We ran PBEsol on ZrCu2Ga (space group P63/mmc) and found that its lowest q = 0 optical phonon frequency ν_opt (minus sign if imaginary) is 106.9 cm⁻¹, its phonon resistivity ρ_ph perpendicular to c at T = 300 K is 31.39 uOhm cm, its c-axis resistivity due to electron-phonon scattering at 300 K is 39.87 uOhm cm, its EPC constant λ is 0.378 and its electron mean free path at 300 K is 5.263 nm.
When La6Pt4Bi (space group Cmcm) is calculated with r2SCAN, the average La Bader charge is 1.44 e, the average Pt Bader charge is -1.74 e and the average Bi Bader charge is -1.66 e.
We ran r2SCAN on TaNb12In3 (space group Pmmm) and found that its DOS at the Fermi level is 1.08 per eV per atom.
We ran r2SCAN on PdAuIn4 (space group P4/mmm) and found that its hyperbolic window width is 0.00 eV and its ⟨ε_2^inter⟩ (800–2500 nm) is 25.
We ran r2SCAN on Sc5TiAs6 (space group C2/m) and found that its unscreened free-electron (Drude) plasma energy is 3.19 eV, its lowest unscreened intraband plasma energy over electric-field directions is 3.06 eV, its ħω of the lowest plasmon is 17.66 eV, its solar absorptance α_s (opaque) is 57 %, its visible light transmission (VLT) through a 10 nm film is 29 % and its hyperbolic window width is 0.00 eV.
When MgPuO4 (space group P21/c) is calculated with r2SCAN, the abs(m_spin) on Pu (SOC) is 1.75 μ_B and the net spin moment with SOC is 1.88 μB per formula unit.
We ran HSE06 on CrWCl2F4 (space group C2/m) and found that its magnetic moment is 0.25 μ_B/atom.
When SrMnGe2O6 (space group C2/c) (at 300 K) is calculated with r²SCAN+U, the median mean free path of heat-carrying phonons is 32 nm, the median group velocity of heat-carrying phonons is 2.9 km/s and the median τ of heat-carrying phonons is 11 ps.
We ran r²SCAN+U+rVV10 shifted to the HSE06 gap on AgCoF6 (space group P-1) and found that its calculated offset of the absorption onset above the band gap is 0.00 eV, its threshold energy for direct absorption of 10 per micrometer is 2.38 eV, its direct-transition absorption coefficient α(589 nm) is 0.00 per μm and its ideal solar cell efficiency for a 0.5 μm thick absorber with direct absorption only is 17.7 %.
When Cs2Pr2ZrSe6 (space group C2/m) is calculated with r²SCAN+rVV10, the electron effective mass m_n* (density of states) is 0.84 m_0, the conduction band effective density of states N_c at 300 K is 1.9e+19 cm^-3, the energy of the next conduction band above the lowest one is 0.24 eV, the effective hole mass is 0.79 m_0, the density of states effective mass of holes is 1.6 m_0 and the effective density of states in the valence band at 300 K is 5.2e+19 cm^-3.
When Ag2Ga2Te3Se (space group C2) is calculated with Boltzmann equation in r²SCAN+rVV10, the ratio of coherence conductivity κ_c to total lattice thermal conductivity κ_L at 300 K (BTE with the r2SCAN functional) is 8.81 %, the ratio of κ_L in the most conductive direction to that in the least conductive at 300 K (Boltzmann transport, r²SCAN) is 1.15, the smallest principal value of the lattice thermal conductivity tensor at 300 K from the Boltzmann transport equation with r²SCAN is 0.96 W/(m·K), the mean ratio of phonon line width to phonon frequency at 300 K (DFT-BTE, r2SCAN) is 4.05 % and the Tr(κ_L)/3 at 300 K from DFT (r2SCAN) and the Boltzmann transport equation is 1.05 W/(m·K).
When the (021) surface of PbBi3S6 (space group Cmc21) is calculated with r²SCAN+rVV10, the surface formation energy is 0.32 J m-2.
We ran r²SCAN+rVV10 on BaSb2O4 (space group C2/m) and found that its phonon free energy at 50 K is 52 meV per atom, its phonon free energy at 100 K is 48 meV per atom, its phonon free energy at 200 K is 33 meV per atom, its phonon free energy at 298 K is 8 meV per atom, its phonon free energy at 600 K is -105 meV per atom and its phonon free energy at 1000 K is -311 meV per atom.
We ran HSE06 on hydrogen at an interstitial site in BaTe3 (space group P-421m) and found that its (+/-) charge transition level above the VBM is 0.91 eV and its (+/-) charge transition level below the CBM is 0.59 eV.
When Sr7Tc8O24 (space group Pm-3m) (double counting: following, bands: pbesol, kelvin: 600) is calculated with PBEsol+DMFT at 600 K, paramagnetic, the DMFT gap in the paramagnetic phase is 0.0 eV, the DMFT persistent local moment is 1.96 μ_B and the instantaneous on-site magnetic moment m_inst (DMFT) is 2.42 μ_B.
When PdCrSnO6 (space group P42nm) is calculated with r²SCAN and PBEsol+U (remark: signs depend on the cell's orientation), the piezoelectric constant d15 is -6.2 pC/N, the piezoelectric constant d31 is -0.4 pC/N and the piezoelectric constant d33 is 0.5 pC/N.
We ran r²SCAN+rVV10 with HSE06 band edges on a lithium atom occupying a cadmium lattice site in HgCd3Te4 (space group I-42m) (site 2b at 0 0 0.5, in the growth that favours it most) and found that its formation energy with the Fermi level at midgap is 0.25 eV.
We ran PBEsol on V16Cd8C11 (space group R-3m) and found that its magnetic moment is 0.00 μ_B/atom.
When perovskite DyGaO3 is calculated with r²SCAN shifted to the HSE06 gap, the RI (long-wavelength limit) is 1.98, the high-frequency dielectric constant is 3.91, the index of refraction at 589 nm is 2.00, the Δn(λ → ∞) is 0.032, the birefringence at 589 nm is 0.034 and the Abbe number is 52.
We ran MVS on Ti2Ta2C3 (space group C2/m) and found that its DOS within ~0.4 eV of E_F is 0.349 states/eV per atom.
When the (001) surface plane of CoCu3Al4 (space group P4/mmm) is calculated with r2SCAN, the electron work function is 4.45 eV.
When MnCoRh6 (space group P4/mmm) is calculated with r²SCAN + SOC, the m_orb(Co) for M ∥ c is 0.093 μ_B and the orbital moment of Co for a-axis magnetisation is 0.077 μ_B.
When Zr2MnCo6Sn3 (space group Immm) is calculated with r2SCAN, the lowest q = 0 optical phonon frequency ν_opt (minus sign if imaginary) is 110.6 cm⁻¹.
We ran HSE06 on NaYAt4 (space group P2/m) and found that its calculated band gap is 2.76 eV.